Crystal & Space group & System & Theory & Average long-lived magnetic moment of the Cr atoms from DMFT [μB] \\
\hline
rhombohedral La$_2$AlCrO$_6$ (lanthanum aluminum chromium oxide) & No. 148 & double counting: following, kelvin: 600 & PBEsol+DMFT at 600 K & 2.9 \\
rhombohedral Y$_3$CrO$_6$ (yttrium chromium oxide) & No. 146 & double counting: following, kelvin: 600 & PBEsol+DMFT at 600 K & 2.9 \\